crystal, space group, theory, result
monoclinic C21H17AsO, "P2_1, #4", r2SCAN+rVV10, formation energy relative to the convex hull 202 meV/atom; cohesion energy 5.19 eV per atom; theoretical density 1.51 g/cm3
trigonal AcInTeO6, "P-31c, #163", r2SCAN meta-GGA, formation energy relative to the convex hull 0.0 meV/atom; cohesion energy 4.98 eV per atom; theoretical density 6.91 g/cm3; ΔEf with SOC -2.161 eV per atom
CsNpTe2, P63/mmc, r2SCAN+rVV10, formation energy relative to the convex hull 0.0 meV/atom; cohesion energy 4.12 eV per atom; theoretical density 6.34 g/cm3; ΔEf with SOC -1.344 eV per atom
trigonal PaPuMoO6, "P-31c, #163", r2SCAN meta-GGA, formation energy relative to the convex hull 189 meV/atom; cohesion energy 6.68 eV per atom; theoretical density 8.59 g/cm3; ΔEf with SOC -3.106 eV per atom
triclinic C10H4O4Pb, "P-1, #2", r2SCAN+rVV10, formation energy relative to the convex hull 287 meV/atom; cohesion energy 5.64 eV per atom; theoretical density 3.00 g/cm3; ΔEf with SOC -0.308 eV per atom
triclinic Na2YHgF8, "P-1, #2", r2SCAN meta-GGA, formation energy relative to the convex hull 47 meV/atom; cohesion energy 4.06 eV per atom; theoretical density 5.06 g/cm3; ΔEf with SOC -2.916 eV per atom
Pb2CuPuO8, C2/m, r2SCAN+U, formation energy relative to the convex hull 48 meV/atom; theoretical density 8.47 g/cm3; ΔEf with SOC -1.533 eV per atom
K2SrBr2Cl2, C2/m, r2SCAN+rVV10, formation energy relative to the convex hull 50 meV/atom; cohesion energy 3.68 eV per atom; theoretical density 3.00 g/cm3